| Compound | Symmetry | Method | Result |
|---|---|---|---|
| Cu2ZnO4 | I41/a, tetragonal | r²SCAN | valence-band hole effective mass within the ab plane 5.1 m_e; effective mass of holes in the c direction 28 m_e |
| K2Cu3As4O12 | C2/m | r²SCAN | hole effective mass along b 1.9 m_e; effective hole mass along a direction 7° from the a axis 10 m_e; valence-band hole effective mass at an angle of 7° to the reciprocal axis c* 31 m_e |